DFT results

1. CaLaLiIn (F-43m): DFT (r2SCAN) a 7.795 Å, D_calc 4.218 g/cm³, mean nearest-neighbour distance 3.375 Å